Computed values

o-hafnium(IV) oxide (Pca2₁), Mg_Hf–Mg_Hf complex / DFT-HSE06 (remark: Mg_Hf–Mg_Hf(-4) may not be converged) / binding energy (Fermi energy at mid-gap, positive if bound) -0.67 eV / binding energy (Fermi energy at the conduction band edge, positive if bound) -0.67 eV
B2 Co3 V2 (Cmmm) / DFT-r2SCAN / absorption cross section per particle volume (C_abs/V) for a small sphere immersed in water, 400 to 700 nm 11 μm²/μm³ / absorption cross section per particle volume (C_abs/V) for a small sphere immersed in water, 700 to 1350 nm 4.2 μm²/μm³
Ga5Al3N7As (P3m1) / r2SCAN+rVV10 / density of electronic states g(E) within roughly 0.4 eV on either side of the Fermi level 0.078 states/eV per atom
Cu1 Mg3 O4 (Cmmm) / r2SCAN+U / formation energy per atom -2.44 eV per atom
Ca2 Ge3 Ni1 Pt4 (P-4m2), point defect Ge_Pt⁰ (site 3 of 3), 30-atom cell, from the pure elements / r2SCAN+SOC (remark: doubtful: it includes the strain energy of another functional's geometry) / E_form 1.04 eV
Tb2Ni2Zn (Immm), (011) surface, ending in half a plane of Zn over Ni / DFT-r2SCAN / mean in-plane tensile surface stress 1.4 N/m
Fe6 Ir1 Rh1 (P4/mmm) / DFT-r2SCAN (remark: metallic, and in good metals electrons carry most of the heat) / bulk modulus divided by modulus of rigidity 2.33 / longitudinal wave speed cL 5.68 km/s / transverse sound velocity 2.97 km/s / mean sound speed 3.32 km/s / θ_Debye 425 K / amorphous limit of the lattice thermal conductivity 1.2 W m⁻¹ K⁻¹
TiPt2Cu2 (C2/m) / DFT-r2SCAN / second-order elastic constant C44 110 GPa / second-order elastic constant C55 65.7 GPa / second-order elastic constant C66 100 GPa / second-order elastic constant C15 20.1 GPa / second-order elastic constant C25 6.3 GPa / second-order elastic constant C35 -33.3 GPa